1. NaLiNb2S4 in No. 164: DFT (PBEsol) unit cell volume 131.5 Å³, number of formula units Z 1, volume per atom 16.43 Å³
2. LiPt7 in No. 225: RPBE unit cell volume 493.0 Å³, number of atoms in the cell 32
3. K2Cd2TeO6 in No. 12: r2SCAN meta-GGA unit cell volume 345.8 Å³, number of atoms in the cell 22, volume per atom 15.72 Å³
4. ZrTi3MoN5 in R3m: PET-OMat-S (machine-learned potential) volume of the unit cell (hexagonal axes, Z = 3) 305.7 Å³